Simulation summary

According to r²SCAN, Ga5AlSb6 (space group #21) has a unit cell volume of 694.5 Å³ and a number of atoms in the cell of 24.

At the r2SCAN+rVV10 level, Cs2PbYbCl6 (space group Fm-3m) shows a unit cell volume (40 atoms) of 1332 Å³ and a volume per atom of 33.30 Å³.